First-principles data

formula	symmetry	theory	unit cell volume [Å³]	number of atoms in the cell
InNaO	P4222	PBE	267.1	12